First-principles data

PET-OMat-S (machine-learned potential) gives Pb2InNbO6 (Fm-3m) a cell volume V (Z = 4) of 572.9 Å³ and a volume per atom of 14.32 Å³. r2SCAN meta-GGA gives In3AlAs4 (I-42m) a cell volume V of 430.7 Å³, a number of formula units Z of 2 and a volume per atom of 26.92 Å³.